| Compound | Space group | Case | Theory | Remark | Result |
|---|---|---|---|---|---|
| SrIrInSn | R3m | - | DFT-r2SCAN | - | width of the photon-energy range with hyperbolic dispersion 0.00 eV; avg. Im ε$_{inter}$ for λ from 800 to 2500 nm 18 |
| Pt$_2$LaMgP$_2$ | P-3m1 | - | DFT-PBEsol | - | ΔE$_f$ -1.1 eV per atom |
| BaSrZrSnO6 | F-43m | holes | r2SCAN + spin-orbit coupling | - | S at carrier concentration 1e+18 cm⁻³ and T = 300 K 733 μV K⁻¹; S at carrier concentration 1e+19 cm⁻³ and T = 300 K 535 μV K⁻¹; S at carrier concentration 1e+20 cm⁻³ and T = 300 K 339 μV K⁻¹; S at carrier concentration 1e+21 cm⁻³ and T = 300 K 155 μV K⁻¹ |
| titanium aluminide (110) [P4/mmm] on top of lanthanum oxyselenide (01-11) [P-3m1] | - | - | r2SCAN+rVV10 | this method failed a lab check: work of separation | interfacial work of separation 1.42 J/m^2 |
| perovskite-type Rh$_3$TbB | - | - | DFT-r2SCAN | - | DOS at E$_F$ 0.61 per eV per atom |
| barium sulphide (BaS) | Pm-3m | electrons | HSE06 + spin-orbit coupling | - | S at carrier concentration 1e+18 cm⁻³ and T = 300 K -468 μV K⁻¹; S at carrier concentration 1e+19 cm⁻³ and T = 300 K -272 μV K⁻¹; S at carrier concentration 1e+20 cm⁻³ and T = 300 K -104 μV K⁻¹; S at carrier concentration 1e+21 cm⁻³ and T = 300 K -27 μV K⁻¹ |
| GdKS$_4$ | P4/nbm | (112) surface | DFT-r2SCAN | - | surface energy 0.5 J/m^2 |
| stannite SnBeCu$_2$S$_4$ | - | - | DD-r2SCANH with spin-orbit coupling | - | theoretical band gap 1.1 eV |
| ordered KSbSe$_{1.5}$S$_{0.5}$ | P1 | - | r2SCAN+rVV10 | - | elastic constant C$_{45}$ 5.9 GPa; elastic constant C$_{46}$ -0.9 GPa; elastic constant C$_{56}$ -0.7 GPa |
| Rb$_4$O | P2/c | - | optB86b-vdW | - | magnetic moment per atom 0.0 μ_B/atom |
| C$_{24}$H$_{40}$CoN$_2$Si$_2$ | P-1 | - | r2SCAN+rVV10 shifted to the HSE06 gap | - | n$_∞$ 1.69; electronic part of the relative permittivity (ε$_{el}$) 2.86; real refractive index (589 nm) 1.73; birefringence Δn at long wavelengths 0.072; Δn(589 nm) 0.090; direct absorption onset at α = 1 μm⁻¹ 3.82 eV |
| La$_2$SiO$_4$Te | Pbcm | - | DFT-r2SCAN | - | Raman shift of the strongest line 117 1/cm; Raman peak area percent (strongest line) 19; Raman efficiency dS/dΩ of the most intense line 220 ×10⁻⁹ per cm per sr; total Raman efficiency S$_{tot}$ 1100 ×10⁻⁹ per cm per sr; Tr(ε$_∞$)/3 5.53 |